DFT results

| Compound | Symmetry | Method | Static permittivity |
|---|---|---|---|
| LiMo2O4 | Imma | r²SCAN+U, with HSE06's ε∞ | 15.3 |